Simulation summary

With r2SCAN+rVV10, we obtain for Sn2SeS (P2_1/m) a phonon contribution to the entropy (T = 50 K) of 29.6 J/(mol K), a phonon contribution to the entropy (T = 100 K) of 71.2 J/(mol K), a phonon contribution to the entropy (T = 200 K) of 129.2 J/(mol K), a phonon contribution to the entropy (T = 298 K) of 166.8 J/(mol K), a phonon contribution to the entropy (T = 600 K) of 235.2 J/(mol K) and a phonon contribution to the entropy (T = 1000 K) of 286.0 J/(mol K). Calculations on Ba3Ga2Si3 (Cmcm) with DFT (r2SCAN) yield a ΔE_hull of 102 meV/atom, an E_coh of 3.67 eV atom⁻¹, an electronic DOS g(EF) of 0.27 per eV per atom, a γ_band of 5.12 mJ/(mol K²) and a calculated density of 4.76 g/cm3. Calculations on Ba3Al2S6 (C2/c) with r2SCAN+rVV10 yield a phonon contribution to the entropy (T = 50 K) of 48 J/(mol K), a phonon contribution to the entropy (T = 100 K) of 130 J/(mol K), a phonon contribution to the entropy (T = 200 K) of 263 J/(mol K), a phonon contribution to the entropy (T = 298 K) of 356 J/(mol K), a phonon contribution to the entropy (T = 600 K) of 538 J/(mol K) and a phonon contribution to the entropy (T = 1000 K) of 675 J/(mol K). With DFT (r2SCAN), we obtain for Hf4InSn (Cmmm) a ΔE_hull of 79 meV/atom, an E_coh of 5.41 eV atom⁻¹, an electronic DOS g(EF) of 0.74 per eV per atom, a γ_band of 10.44 mJ/(mol K²), a calculated density of 11.91 g/cm3 and a DFT+SOC formation energy of -0.227 eV atom⁻¹. Calculations on Mg2Rh3Ga (P4/mmm) with DFT (r2SCAN) yield a ΔE_hull of 25 meV/atom, an E_coh of 4.39 eV atom⁻¹, an electronic DOS g(EF) of 0.35 per eV per atom, a γ_band of 4.92 mJ/(mol K²) and a calculated density of 8.28 g/cm3. With DFT (r2SCAN), we obtain for Ti3Pt4Cu (Pmma) a ΔE_hull of 44 meV/atom, an E_coh of 5.95 eV atom⁻¹, an electronic DOS g(EF) of 0.44 per eV per atom, a γ_band of 8.24 mJ/(mol K²), a calculated density of 13.78 g/cm3 and a DFT+SOC formation energy of -0.857 eV atom⁻¹. Calculations on Ti5C2N3 (Immm) ((001) in-plane biaxial strain of +1.5%) with PBEsol+DMFT yield an electronic specific heat coefficient of 9.61 mJ/(mol K²). Calculations on WMoPt4 (P4/mmm) with PBEsol+DMFT yield an electronic specific heat coefficient of 10.134 mJ/(mol K²).